First-principles data

As measured, HfO2 (phase not stated) has a density of 10.2 g/cm³ and a cohesive energy of 7.815 eV per atom (heats of formation). When hafnia (HfO2) (space group Pbcn, #60) is calculated with r²SCAN, the density is 9.51 g/cm³, the energy relative to competing phases is 27 meV atom⁻¹ and the cohesive energy per atom is 7.79 eV atom⁻¹. We ran r²SCAN on Au4LaSr3 (space group Im-3m, #229) and found that its density is 9.11 g/cm³, its energy relative to competing phases is 60 meV atom⁻¹, its cohesive energy per atom is 3.65 eV atom⁻¹ and its D(E_F) is 0.71 per eV per atom. When amorphous Zr57Mg29La14 oxide is calculated with r2SCAN+rVV10 (remark: a learned potential made the glass), the density is 5.11 g/cm³. When glassy tin magnesium oxide (Mg/(Sn+Mg) = 0.29) is calculated with r2SCAN+rVV10 (remark: a learned potential made the glass), the density is 5.875 g/cm³, the modulus of elasticity is 134.758 GPa, the ⟨CN_cation⟩ is 5.650, the bond length averaged over all bonds is 2.063 Å and the ΔE_f is -2.015 eV atom⁻¹. When glassy tantalum zirconium lanthanum oxide (Zr/(Ta+Zr+La) = 0.29, La/(Ta+Zr+La) = 0.06) is calculated with r2SCAN+rVV10 (remark: a learned potential made the glass), the density is 7.003 g/cm³, the modulus of elasticity is 99.258 GPa, the ⟨CN_cation⟩ is 6.022, the bond length averaged over all bonds is 2.057 Å and the ΔE_f is -3.238 eV atom⁻¹. When SrCa2 (space group Immm) is calculated with r²SCAN, the density is 1.96 g/cm³ and the energy relative to competing phases is 21 meV atom⁻¹. When Ni2IO6 (space group C2) is calculated with r2SCAN+U, the density is 5.99 g/cm³ and the energy relative to competing phases is 5 meV atom⁻¹. When Al2CaO6Te (space group C2/c, #15) is calculated with r²SCAN, the density is 4.00 g/cm³. When melt-quenched amorphous Fe-B-Si (24 at.% B and 9 at.% Si, balance Fe) is calculated with r²SCAN (remark: a learned potential made the glass), the density is 6.922 g/cm³, the ⟨CN⟩ is 11.9, the bond length averaged over all bonds is 2.436 Å and the ΔE_f is -0.0452 eV atom⁻¹. When BIr4 (space group P21/m, #11) is calculated with r²SCAN, the density is 19.75 g/cm³, the cohesive energy per atom is 7.02 eV atom⁻¹ and the D(E_F) is 0.534 per eV per atom. When HgMgSe2 (space group P-4m2, #115) is calculated with r²SCAN, the density is 5.708 g/cm³, the average nearest-neighbour interatomic distance is 2.600 Å, the avg. distance from Mg to its 4 NNs is 2.573 Å and the avg. distance from Hg to its 4 NNs is 2.679 Å. When Hf3LuPt4Sn4 (space group P-43m, #215) is calculated with r²SCAN, the density is 12.51 g/cm³, the energy relative to competing phases is 9 meV atom⁻¹, the cohesive energy per atom is 6.02 eV atom⁻¹ and the D(E_F) is 0.41 per eV per atom. When AuGaIn2O5 (space group P-6m2, #187) is calculated with r²SCAN, the density is 8.21 g/cm³, the energy relative to competing phases is 11 meV atom⁻¹ and the cohesive energy per atom is 4.42 eV atom⁻¹. When BiCa2 (space group I4/mmm, #139) is calculated with r2SCAN+rVV10, the density is 4.91 g/cm³, the energy relative to competing phases is -6 meV atom⁻¹ and the cohesive energy per atom is 3.26 eV atom⁻¹. We ran r²SCAN on melt-quenched amorphous Co-B-Ga (10 at.% B and 5 at.% Ga, balance Co) (remark: a learned potential made the glass; some cells are partly ordered) and found that its density is 8.62 g/cm³. When B2O6S (space group P21/c, #14) is calculated with r2SCAN+rVV10, the density is 2.63 g/cm³, the energy relative to competing phases is 15 meV atom⁻¹ and the cohesive energy per atom is 5.63 eV atom⁻¹. We ran r²SCAN on TiAu4 (space group C2/m) and found that its density is 16.15 g/cm³, its average nearest-neighbour interatomic distance is 2.800 Å, its unit cell dimension a is 7.531 Å, its lattice constant b is 4.914 Å, its cell parameter along the c axis is 4.932 Å and its β (conventional cell) is 109.6 °. We ran r2SCAN+rVV10 on glassy tantalum hafnium zirconium oxide (Hf/(Ta+Hf+Zr) = 0.28, Zr/(Ta+Hf+Zr) = 0.1) (remark: a learned potential made the glass) and found that its density is 7.819 g/cm³, its modulus of elasticity is 105.285 GPa, its ⟨CN_cation⟩ is 5.933, its bond length averaged over all bonds is 2.023 Å and its ΔE_f is -3.258 eV atom⁻¹. When Co4Fe8Ge3Sn (space group P-43m, #215) is calculated with r²SCAN, the density is 8.833 g/cm³, the average nearest-neighbour interatomic distance is 2.464 Å, the unit cell dimension a is 5.765 Å and the mean Sn-site bond distance (CN = 8) is 2.561 Å. We ran r2SCAN+U on EuMn7O12 (space group Im-3, #204) and found that its density is 5.87 g/cm³. Experiment gives Sb2Se3 (Pnma) a cohesive energy of 2.82 eV per atom (heats of formation). Experiment gives Sb2Se3 (orthorhombic, Pnma) a density of 5.8 g/cm³. When rhombohedral Sb2Se3 (space group R-3m) is calculated with r2SCAN+rVV10, the density is 5.86 g/cm³, the energy relative to competing phases is 16 meV atom⁻¹ and the cohesive energy per atom is 2.99 eV atom⁻¹. When MoS8SnW2 (space group P3m1, #156) is calculated with r2SCAN+rVV10, the density is 6.067 g/cm³, the average nearest-neighbour interatomic distance is 2.449 Å, the unit cell dimension a is 3.272 Å, the cell parameter along the c axis is 24.76 Å and the mean Sn-site bond distance (CN = 6) is 2.507 Å. When AlAuBe2O4 (space group P-3m1, #164) is calculated with r²SCAN, the density is 7.09 g/cm³ and the cohesive energy per atom is 5.75 eV atom⁻¹. When CaPtGe (space group P213) is calculated with r²SCAN, the density is 7.60 g/cm³, the energy relative to competing phases is 41 meV atom⁻¹, the cohesive energy per atom is 4.82 eV atom⁻¹ and the D(E_F) is 0.19 per eV per atom.